First-principles data

orthorhombic Y$_2$Sc$_3$Ge$_4$ (Pnma) | r2SCAN | volume of the unit cell 762.1 Å³ | number of formula units Z 4
tetragonal Cd$_2$SnZnO$_4$ (P4mm) | PBE+D3 | unit cell volume (Z = 1) 122.9 Å³
hexagonal Y$_2$B$_2$Cl (P-6m2) | r2SCAN | volume of the unit cell 78.55 Å³ | number of atoms in the cell 5 | volume per atom 15.71 Å³
trigonal ordered Cd$_{0.5}$Zn$_{0.5}$Te (P3m1) | PBEsol | unit cell volume 124.0 Å³ | number of atoms in the cell 4 | volume per atom 31.00 Å³
HoGaBr6 (C2/m) | r2SCAN+rVV10 | unit cell volume 1068 Å³ | number of formula units Z 4
Ti$_3$C$_2$Al MAX phase | PBE | conventional cell volume (12 atoms) 153.3 Å³ | volume per atom 12.77 Å³
rhombohedral ordered Ba$_2$NI$_{0.5}$Br$_{0.5}$ (R-3m) | r2SCAN+rVV10 | unit-cell volume (hexagonal axes) 720.5 Å³ | number of atoms in the cell 24
Sc6CoSn2 (P-62m) | r2SCAN | volume of the unit cell (9 atoms) 197.5 Å³
rhombohedral Cs$_2$SrSe$_2$O$_8$ (R-3m) | HSE06 | unit cell volume (hexagonal axes) 715.1 Å³ | number of atoms in the cell 39 | volume per atom 18.34 Å³
tetragonal MoIr (P4/mmm) | PET-OMAD-S (machine-learned potential) | unit-cell volume (Z = 1) 29.07 Å³
trigonal Fe$_7$Co$_2$ (P-3m1) | EAM (force field) | cell volume (9 atoms) 104.1 Å³ | volume per atom 11.57 Å³
orthorhombic RhFe (Cmmm) | LDA | unit-cell volume (Z = 2) 49.78 Å³
hexagonal KBaSb (P6$_3$/mmc) | r2SCAN+rVV10 | volume of the unit cell (Z = 2) 229.5 Å³
trigonal Ti$_2$Fe$_4$Al$_3$ (P-3m1) | r2SCAN | unit-cell volume (9 atoms) 113.1 Å³
monoclinic lutetium tantalate (LuTaO$_4$) (P2/c) | r2SCAN | cell volume (12 atoms) 142.7 Å³
orthorhombic SrLaGa$_2$ (Amm2) | r2SCAN | volume of the conventional unit cell (Z = 2) 235.4 Å³
trigonal SrZn$_2$Bi$_2$ (P-3m1) | BEEF-vdW | unit cell volume (5 atoms) 156.4 Å³
tetragonal scheelite BiVO4 (I41/a) | RPBE | cell volume (24 atoms) 324.2 Å³ | volume per atom 13.51 Å³
rhombohedral SrPtCl$_6$ (R-3m) | r2SCAN+D3(BJ) | volume of the unit cell (hexagonal axes, Z = 3) 616.0 Å³
rhombohedral Co$_2$Pt$_2$Ni$_3$ (R3m) | EAM (force field) | unit cell volume (hexagonal axes) 253.2 Å³ | number of formula units Z 3 | volume per atom 12.06 Å³
ordered Hf$_{0.5}$Zr$_{0.5}$O$_2$ (Pban) | PBEsol | volume of the unit cell (12 atoms) 131.3 Å³
Ag5Bi3Sb4 (Pmm2) | PET-MAD-S 1.6 (machine-learned potential) | unit-cell volume 303.3 Å³ | number of formula units Z 1
trigonal Cd$_6$S$_3$Se$_2$Te (P31m) | LDA | cell volume V (12 atoms) 322.1 Å³
scheelite-type europium(II) tungstate | PBEsol | volume of the unit cell (24 atoms) 328.1 Å³
BaRhSi (P213) | r2SCAN | volume of the conventional unit cell (Z = 4) 292.7 Å³
trigonal HfTaC (P3m1) | r2SCAN | unit cell volume (Z = 1) 44.73 Å³
trigonal Sc$_6$B$_8$NF (P3m1) | r2SCAN | cell volume 173.1 Å³ | number of atoms in the cell 16 | volume per atom 10.82 Å³
hexagonal Tb$_3$Nb$_2$B$_{10}$ (P6/mmm) | PBE | cell volume 162.4 Å³ | number of atoms in the cell 15
NiB (Cmcm) | LDA | cell volume V 61.28 Å³ | number of formula units Z 4
trigonal Hg$_9$O$_2$F$_{14}$ (P-3) | r2SCAN+rVV10 | volume of the unit cell (Z = 1) 378.8 Å³
monoclinic silicon arsenide (C2/m) | LDA | unit-cell volume (24 atoms) 512.2 Å³
tetragonal ordered Sr$_{0.5}$Ca$_{0.5}$S$_2$ (P4/nbm) | SevenNet-l3i5 (machine-learned potential) | volume of the unit cell 270.9 Å³ | number of atoms in the cell 12